Formula & Space group & Method & Result \\
\hline
YV$_4$Al$_8$ intermetallic & I4/mmm & GGA-PBE & cell volume 432.6 Å³; number of atoms in the cell 26 \\
inverse Heusler Fe$_2$NiGa & - & r²SCAN & cell volume V 187.2 Å³; number of atoms in the cell 16; volume per atom 11.70 Å³ \\
TiW$_5$ intermetallic & Cmmm & EAM (force field) & conventional cell volume 193.4 Å³; number of formula units Z 2 \\
Ti3GeO8 & Immm & HSE & cell volume V (Z = 2) 241.2 Å³ \\